DFT results

Crystal & Space group & Theory & Remark & Energy relative to the Imm2 ordering [meV per atom] \\
\hline
Mg₅Ta₃Zr & No. 15 & MS-B86bl & doubtful: it includes the strain energy of another functional's geometry & 1.300 \\